Calculated properties

LuLaPS (space group #160) by DFT (r2SCAN) => volume of the unit cell (hexagonal axes) 280.1 Å³, number of atoms in the cell 12
MgCN2 (space group #166) by PET-OMAD-S (machine-learned potential) => cell volume V (hexagonal axes, 12 atoms) 130.1 Å³, volume per atom 10.84 Å³